DFT results

AcSbOS2 [P4/nmm] by r2SCAN+rVV10 -> Ac 6d orbital occupancy per atom 1.2, normalized first moment of the occupied Ac 6d projected density of states about the VBM -2.70 eV, Ac 5f orbital occupancy per atom 0.4, normalized first moment of the occupied Ac 5f projected density of states about the VBM -2.05 eV, Sb 5s orbital occupancy per atom 1.9, normalized first moment of the occupied Sb 5s projected density of states about the VBM -8.57 eV
C16H14K2N6O5 [C2] by r2SCAN+rVV10 -> N 2p orbital occupancy per atom 3.1, normalized first moment of the occupied N 2p projected density of states about the VBM -4.31 eV, H 1s orbital occupancy per atom 0.6, normalized first moment of the occupied H 1s projected density of states about the VBM -5.74 eV
Sr2Pd3Bi2 [C2/m] by r2SCAN+rVV10 -> Pd 4d orbital occupancy per atom 9.5, occupied Pd 4d band center relative to the Fermi level -2.65 eV, Bi 6s orbital occupancy per atom 1.8, occupied Bi 6s band center relative to the Fermi level -11.22 eV, Bi 6p orbital occupancy per atom 3.8, occupied Bi 6p band center relative to the Fermi level -2.85 eV
BaSr2Mn2Si4O14 [C2] by r2SCAN+U -> O 2p orbital occupancy per atom 5.2, normalized first moment of the occupied O 2p projected density of states about the VBM -3.52 eV
Cs6Au2I3Br [C2/m] by r2SCAN+rVV10 -> Cs 5p orbital occupancy per atom 6.0, normalized first moment of the occupied Cs 5p projected density of states about the VBM -7.29 eV, Au 5d orbital occupancy per atom 10, normalized first moment of the occupied Au 5d projected density of states about the VBM -1.05 eV, I 5p orbital occupancy per atom 5.7, normalized first moment of the occupied I 5p projected density of states about the VBM -0.78 eV
Li3FrCl4 [Cmcm] by r²SCAN -> Cl 3p orbital occupancy per atom 5.8, normalized first moment of the occupied Cl 3p projected density of states about the VBM -1.11 eV
Li6H5F [C2/m] by r²SCAN -> H 1s orbital occupancy per atom 1.6, normalized first moment of the occupied H 1s projected density of states about the VBM -1.78 eV, F 2p orbital occupancy per atom 5.8, normalized first moment of the occupied F 2p projected density of states about the VBM -5.36 eV
Ca2VP3O11 [P21/c] by r2SCAN+U -> V 3d orbital occupancy per atom 3.0, normalized first moment of the occupied V 3d projected density of states about the VBM -1.98 eV, P 3p orbital occupancy per atom 1.1, normalized first moment of the occupied P 3p projected density of states about the VBM -6.28 eV, O 2p orbital occupancy per atom 5.1, normalized first moment of the occupied O 2p projected density of states about the VBM -4.03 eV